DFT results

At the r2SCAN+rVV10 level, AlTeBr (Pca21) (orbitals: Al Br Te) shows a calculated band gap of a free layer of 3.66 eV.